Simulation summary

- surface with HO–Si(NH)–O–Si(O)–OCH3 dimers, strained by +2%: VASP (PBE, half hole) N 1s shift -1.56 eV, Si 2p shift of the right atom 1.96 eV